Simulation summary

Compound	Space group	System	Functional	Remark	γ_surf [J m-2]
Co3TaTi2(001) surface	Imma	17.6-Å-thick slab	EAM (force field)	-	2.11
Nd3LiSiS7(10-10) surface	P6_3	same orientation, cut at a different position	DFT (r2SCAN)	-	0.72
Al2Te3	Cc	(111) surface	r2SCAN+rVV10	may be polar	0.52
MoZr2Si6(001) surface	C222	13.4-Å-thick slab	DFT (LDA)	doubtful: it includes the strain energy of another functional's geometry	2.01
Ni2TbP(110) surface	Pnma	spin polarization neglected	DFT (r2SCAN)	-	1.30
γ-AlBaF5(001) surface	P2_1	-	r2SCAN+rVV10	-	0.68
VTaK2N4(101) surface	Pbca	-	DFT (r2SCAN)	-	1.56
WO3(10-10) surface	P31m	-	DFT (r2SCAN)	may be polar	2.21
ZnNiLa(21-30) surface	P-62m	spin polarization neglected	DFT (PBEsol)	-	1.19
BeNaN(10-10) surface	P6_3/mmc	-	DFT (r2SCAN)	-	0.76
Sc3Se2S2(001) surface	C2/m	6.4-Å-thick slab	DFT (PBEsol)	-	0.50
La3Zn3Ge2SbO14	P321	(01-11) surface	DFT (r2SCAN)	may be polar	1.24
Ga9Rh3Sc2(310) surface	C2/c	-	DFT (r2SCAN)	-	1.57
Ti4GaN3(10-10) surface	P6_3/mmc	-	DFT (r2SCAN)	-	1.97
MgNa2Cl4(101) surface	Pbam	-	DFT (r2SCAN)	-	0.27
Cu2YGe2(103) surface	I4/mmm	-	DFT (r2SCAN)	-	1.05
CdAg2SiO4(001) surface	I-4	-	DFT (r2SCAN)	-	0.62
Ti2Sc2O7(210) surface	Fd-3m	-	DFT (r2SCAN)	perhaps lowered by a distortion	1.18
Hf5S8	R-3m	(0001) surface, ending in half a plane of Hf over 4 S	DFT (r2SCAN)	-	0.53
Pd3MnO8(10-1) surface	P2/m	-	DFT (r2SCAN)	-	1.19
Sn2Ga2Ca3SiO12(211) surface	I4_1/acd	-	DFT (r2SCAN)	may be polar	1.79
LuScO3	P63cm	(10-10) surface	DFT (r2SCAN)	-	1.37
Ag2BaKTe4(107) surface	I4mm	-	r2SCAN+rVV10	-	0.45
Ta2ReCo	Fm-3m	(221) surface	DFT (r2SCAN)	-	3.13